Computed values

When YAl7N8 (yttrium aluminum nitride) (Cm) is calculated with DFT-r2SCAN, the Eg (r2SCAN, 300 K) is 3.15 eV.